{"compound": "YZnSn", "space_group": "P63/mmc, no. 194", "method": "r2SCAN meta-GGA", "density of states within about 0.2 eV of the Fermi level [states/eV per atom]": 0.436}
{"compound": "AlCu", "space_group": "Pmmn, no. 59", "system": "keeping the PtCu lattice", "method": "WC", "density of states within about 0.2 eV of the Fermi level [states/eV per atom]": 0.258, "mean Fermi velocity [10⁵ m/s]": 9.067}